| Formula | Space group | Functional | Result |
|---|---|---|---|
| NiIrBi6 | C2/m | r²SCAN+rVV10 | Ni 3d orbital occupancy per atom 8.9; normalized first moment of the occupied Ni 3d projected density of states about EF -2.26 eV; Ir 5d orbital occupancy per atom 8.2; normalized first moment of the occupied Ir 5d projected density of states about EF -2.88 eV; Bi 6s orbital occupancy per atom 1.8; normalized first moment of the occupied Bi 6s projected density of states about EF -11.17 eV |
| Heusler TmAu2In | Fm-3m | r2SCAN | Tm 5d orbital occupancy per atom 2.3; normalized first moment of the occupied Tm 5d projected density of states about EF -3.13 eV; Au 5d orbital occupancy per atom 9.6; normalized first moment of the occupied Au 5d projected density of states about EF -4.99 eV; In 5s orbital occupancy per atom 1.2; normalized first moment of the occupied In 5s projected density of states about EF -6.10 eV |
| orthorhombic Sc2ZnGa5 | Pbam | r2SCAN | Sc 3d orbital occupancy per atom 2.2; normalized first moment of the occupied Sc 3d projected density of states about EF -2.18 eV; Zn 3d orbital occupancy per atom 9.9; normalized first moment of the occupied Zn 3d projected density of states about EF -7.76 eV; Ga 4s orbital occupancy per atom 1.1; normalized first moment of the occupied Ga 4s projected density of states about EF -6.54 eV |
| orthorhombic Y2BiSbO8 | Cmmm | r2SCAN | Sb 5s orbital occupancy per atom 0.7; barycentre of the filled part of the Sb 5s band referenced to the valence band edge Ev -7.62 eV; Sb 5p orbital occupancy per atom 1.1; barycentre of the filled part of the Sb 5p band referenced to the valence band edge Ev -4.35 eV; O 2p orbital occupancy per atom 5.0; barycentre of the filled part of the O 2p band referenced to the valence band edge Ev -2.08 eV |
| hexagonal (H3O)In(HPO3)2 | P63mc | r²SCAN+rVV10 | P 3p orbital occupancy per atom 1.5; barycentre of the filled part of the P 3p band referenced to the valence band edge Ev -5.34 eV; O 2p orbital occupancy per atom 5.0; barycentre of the filled part of the O 2p band referenced to the valence band edge Ev -3.32 eV |
| hexagonal RhIr2Zn3Ga3 | P-62m | r2SCAN | Ga 4s orbital occupancy per atom 1.3; normalized first moment of the occupied Ga 4s projected density of states about EF -7.09 eV; Ga 4p orbital occupancy per atom 2.4; normalized first moment of the occupied Ga 4p projected density of states about EF -4.35 eV |
| orthorhombic NbRhAs | Pnma | r2SCAN | As 4p orbital occupancy per atom 3.5; normalized first moment of the occupied As 4p projected density of states about EF -5.48 eV |
| tetragonal Ni4Si | I4/m | r2SCAN | Ni 3d orbital occupancy per atom 8.9; normalized first moment of the occupied Ni 3d projected density of states about EF -2.07 eV; Si 3p orbital occupancy per atom 3.1; normalized first moment of the occupied Si 3p projected density of states about EF -5.03 eV |
| trigonal Ba2ZnCoO2Te2 | P3m1 | r²SCAN+rVV10 | Ba 5p orbital occupancy per atom 5.9; barycentre of the filled part of the Ba 5p band referenced to the valence band edge Ev -12.19 eV; Zn 3d orbital occupancy per atom 9.9; barycentre of the filled part of the Zn 3d band referenced to the valence band edge Ev -6.72 eV; Co 3d orbital occupancy per atom 7.5; barycentre of the filled part of the Co 3d band referenced to the valence band edge Ev -2.34 eV |
| tetragonal WMo2 | I4/mmm | r2SCAN | W 5d orbital occupancy per atom 4.8; normalized first moment of the occupied W 5d projected density of states about EF -3.12 eV; Mo 4d orbital occupancy per atom 5.2; normalized first moment of the occupied Mo 4d projected density of states about EF -3.04 eV |
| rhombohedral AgPdSe2 | R3m | r2SCAN | Ag 4d orbital occupancy per atom 9.8; normalized first moment of the occupied Ag 4d projected density of states about EF -4.25 eV; Pd 4d orbital occupancy per atom 8.9; normalized first moment of the occupied Pd 4d projected density of states about EF -3.63 eV; Se 4p orbital occupancy per atom 4.5; normalized first moment of the occupied Se 4p projected density of states about EF -3.71 eV |
| B2 PdZn | Pm-3m | r2SCAN | Pd 4d orbital occupancy per atom 9.6; normalized first moment of the occupied Pd 4d projected density of states about EF -3.40 eV; Zn 3d orbital occupancy per atom 10; normalized first moment of the occupied Zn 3d projected density of states about EF -7.55 eV |
| rhombohedral La2Ni16Ga | R3m | r2SCAN | La 5d orbital occupancy per atom 2.5; normalized first moment of the occupied La 5d projected density of states about EF -2.90 eV; La 4f orbital occupancy per atom 0.2; normalized first moment of the occupied La 4f projected density of states about EF -1.86 eV; Ni 3d orbital occupancy per atom 8.8; normalized first moment of the occupied Ni 3d projected density of states about EF -2.03 eV |
| SrN | C2/m | r2SCAN | N 2p orbital occupancy per atom 4.3; barycentre of the filled part of the N 2p band referenced to the valence band edge Ev -2.37 eV |
| Sr2Pd4Sn3Bi | P-4m2 | r2SCAN | Pd 4d orbital occupancy per atom 9.4; normalized first moment of the occupied Pd 4d projected density of states about EF -3.20 eV; Sn 5s orbital occupancy per atom 1.5; normalized first moment of the occupied Sn 5s projected density of states about EF -7.50 eV; Sn 5p orbital occupancy per atom 2.9; normalized first moment of the occupied Sn 5p projected density of states about EF -2.73 eV |
| C4H18Cl6Hg3N2O2S2 | P-1 | r²SCAN+rVV10 | Cl 3p orbital occupancy per atom 5.7; barycentre of the filled part of the Cl 3p band referenced to the valence band edge Ev -1.37 eV |
| BaNi2SbAs | P4/nmm | r2SCAN | Sb 5p orbital occupancy per atom 4.1; normalized first moment of the occupied Sb 5p projected density of states about EF -3.11 eV; As 4s orbital occupancy per atom 1.8; normalized first moment of the occupied As 4s projected density of states about EF -11.13 eV; As 4p orbital occupancy per atom 3.9; normalized first moment of the occupied As 4p projected density of states about EF -3.40 eV |
| Cs2Mn3InF12 | R-3m | r²SCAN+U | Cs 5p orbital occupancy per atom 6.0; normalized first moment of the occupied Cs 5p projected density of states about EF -8.12 eV; Mn 3d orbital occupancy per atom 5.0; normalized first moment of the occupied Mn 3d projected density of states about EF -3.13 eV; In 5s orbital occupancy per atom 0.4; normalized first moment of the occupied In 5s projected density of states about EF -7.50 eV |
| monoclinic CeI2Br2 | C2/c | r²SCAN+rVV10 | Ce 5d orbital occupancy per atom 2.1; Ce 4f orbital occupancy per atom 1.0; barycentre of the filled part of the Ce 4f band referenced to the valence band edge Ev -0.72 eV; I 5p orbital occupancy per atom 5.1; barycentre of the filled part of the I 5p band referenced to the valence band edge Ev -1.26 eV; Br 4p orbital occupancy per atom 5.2 |
| triclinic C12H24CdCl6N4O2 | P-1 | r²SCAN+rVV10 | N 2p orbital occupancy per atom 3.6; barycentre of the filled part of the N 2p band referenced to the valence band edge Ev -7.00 eV; H 1s orbital occupancy per atom 0.5; barycentre of the filled part of the H 1s band referenced to the valence band edge Ev -6.26 eV; Cd 4d orbital occupancy per atom 10; barycentre of the filled part of the Cd 4d band referenced to the valence band edge Ev -6.22 eV |
| tetragonal FeRhPdPt | I-4m2 | r2SCAN | Pt 5d orbital occupancy per atom 9.0; normalized first moment of the occupied Pt 5d projected density of states about EF -3.58 eV |
| cubic MgPtAuIn | F-43m | r2SCAN | Pt 5d orbital occupancy per atom 9.3; normalized first moment of the occupied Pt 5d projected density of states about EF -3.17 eV; Au 5d orbital occupancy per atom 9.7; normalized first moment of the occupied Au 5d projected density of states about EF -5.26 eV; In 5s orbital occupancy per atom 1.3; normalized first moment of the occupied In 5s projected density of states about EF -6.70 eV |
| triclinic BaZr(IO3)6 | P-1 | r2SCAN | O 2p orbital occupancy per atom 4.9; barycentre of the filled part of the O 2p band referenced to the valence band edge Ev -2.11 eV |
| triclinic Ca20Ge9Si3O44 | P1 | r2SCAN | Ge 4s orbital occupancy per atom 0.5; barycentre of the filled part of the Ge 4s band referenced to the valence band edge Ev -6.30 eV; Ge 4p orbital occupancy per atom 1.0; barycentre of the filled part of the Ge 4p band referenced to the valence band edge Ev -3.41 eV; Si 3p orbital occupancy per atom 0.9; barycentre of the filled part of the Si 3p band referenced to the valence band edge Ev -3.81 eV |
| Rb3KLi2Bi2 | P3m1 | r²SCAN+rVV10 | Bi 6p orbital occupancy per atom 4.7; barycentre of the filled part of the Bi 6p band referenced to the valence band edge Ev -0.67 eV |
| rhombohedral K4Au3I | R-3m | r2SCAN | K 3p orbital occupancy per atom 6.0; barycentre of the filled part of the K 3p band referenced to the valence band edge Ev -14.32 eV; Au 5d orbital occupancy per atom 9.9; barycentre of the filled part of the Au 5d band referenced to the valence band edge Ev -2.61 eV; I 5p orbital occupancy per atom 5.7; barycentre of the filled part of the I 5p band referenced to the valence band edge Ev -3.04 eV |
| trigonal AcAlNpO6 | P312 | r²SCAN+U | Np 6d orbital occupancy per atom 1.6; barycentre of the filled part of the Np 6d band referenced to the valence band edge Ev -3.59 eV; Np 5f orbital occupancy per atom 3.5; barycentre of the filled part of the Np 5f band referenced to the valence band edge Ev -1.57 eV; O 2p orbital occupancy per atom 4.7; barycentre of the filled part of the O 2p band referenced to the valence band edge Ev -2.38 eV |
| triclinic Y3Al2Ge4 | P-1 | r2SCAN | Ge 4p orbital occupancy per atom 3.0; normalized first moment of the occupied Ge 4p projected density of states about EF -3.44 eV |
| monoclinic Sr4SnI4 | C2/m | r²SCAN+rVV10 | Sn 5s orbital occupancy per atom 1.7; barycentre of the filled part of the Sn 5s band referenced to the valence band edge Ev -6.47 eV; Sn 5p orbital occupancy per atom 4.6; barycentre of the filled part of the Sn 5p band referenced to the valence band edge Ev -0.89 eV; I 5p orbital occupancy per atom 5.7; barycentre of the filled part of the I 5p band referenced to the valence band edge Ev -4.73 eV |
| monoclinic Cs2Au2Cd3 | C2/m | r2SCAN | Cs 5p orbital occupancy per atom 6.0; normalized first moment of the occupied Cs 5p projected density of states about EF -10.45 eV; Au 5d orbital occupancy per atom 9.9; normalized first moment of the occupied Au 5d projected density of states about EF -4.39 eV; Cd 4d orbital occupancy per atom 10; normalized first moment of the occupied Cd 4d projected density of states about EF -9.22 eV |
| Nd3S4 | I-43d | r2SCAN | Nd 5d orbital occupancy per atom 2.0; S 3p orbital occupancy per atom 4.7; normalized first moment of the occupied S 3p projected density of states about EF -4.79 eV |
| monoclinic La2EuGe2S8 | Cc | r²SCAN+rVV10 | Ge 4s orbital occupancy per atom 1.1; barycentre of the filled part of the Ge 4s band referenced to the valence band edge Ev -11.84 eV; Ge 4p orbital occupancy per atom 2.1; S 3p orbital occupancy per atom 4.6; barycentre of the filled part of the S 3p band referenced to the valence band edge Ev -4.20 eV |